DFT results

When ThMgSi2 (I4_1/amd, no. 141) is calculated with r2SCAN, the reflectivity at 450 nm is 52 %, the reflectivity at 550 nm is 54 %, the reflectivity at 633 nm is 57 % and the reflectivity at 650 nm is 57 %.

We ran r2SCAN on Ta6Ga5 (P6_3/mmc, no. 194) and found that its formation enthalpy is -0.26 eV per atom.